BiSb$_3$Te$_6$ (space group Cm) was studied in r2SCAN+rVV10 and r2SCAN, where its mean electronic permittivity equals 33.24. low-temperature argyrodite Cu$_8$GeS$_6$ was studied in DFT (r2SCAN), where its mean electronic permittivity equals 9.90, its mean static permittivity equals 16.5, its mean polar phonon equals 16 meV and its mean phonon equals 21 meV. Sr$_2$PO$_3$N (space group Pnma) was studied in DFT (r2SCAN), where its mean electronic permittivity equals 3.34. Hg2Cd3SeS4 (space group I-4m2) was studied in r2SCAN+rVV10 and r2SCAN, where its mean electronic permittivity equals 7.54.